Computed values

## Ca5Ga2As6 in Pbam
r2SCAN meta-GGA results
theoretical density: 4.22 g/cm3
formation energy with respect to competing phases: -16 meV per atom
cohesive energy E_c: 3.69 eV/atom
observed: density 4.218 g/cm³ (orthorhombic, X-ray density)

## In2Pd4Sc3 in P-3m1
r2SCAN meta-GGA results
Im ε_inter at ħω = 0.5 eV: 96
Im ε_inter at ħω = 0.75 eV: 64
Im ε_inter at ħω = 1 eV: 36
Im ε_inter at ħω = 1.25 eV: 31
Im ε_inter at ħω = 1.5 eV: 16
Im ε_inter at ħω = 2 eV: 10